| crystal | symmetry | functional | zero-point renormalization of the band gap at fixed lattice parameters (r2SCAN phonons) [meV] | vibrational correction to E$_g$ at 300 K and fixed lattice constants from r2SCAN lattice dynamics [meV] |
|---|---|---|---|---|
| Sr$_2$HgWO$_6$ | P2$_1$/c, no. 14 | r²SCAN's harmonic phonons | -336 | -391 |